First-principles data

ZnS0.3125Te0.6875/ZnTe on InP(001); HSE06 + spin-orbit coupling; conduction band lineup (ZnTe measured from ZnS0.3125Te0.6875) 0.575 eV; valence band lineup (ZnS0.3125Te0.6875 measured from ZnTe) -0.306 eV; computed band gap Eg of ZnS0.3125Te0.6875 1.75 eV; computed band gap Eg of ZnTe 2.02 eV
half-Heusler ScAuSn (F-43m); r2SCAN; longitudinal e_max 0.27 C/m2; maximum longitudinal piezoelectric coefficient d33* 2.2 pC/N; maximum shear piezoelectric coefficient d 3.8 pC/N; abs(dh) 0.0 pC/N; highest longitudinal piezoelectric coefficient g 12.3 mV m/N; (k_t²)_max 0.2 %
LaPt2Ge2 (P21/c); r2SCAN; computed E_gap 0.00 eV [expt.: band gap 0 eV (a metal, no gap)]
triclinic Bi4(BO3)4(O2) (P-1); r2SCAN; electron m* (∥ c) 3.6 m_0; CB effective mass me* at 4° from the a* direction 29 m_0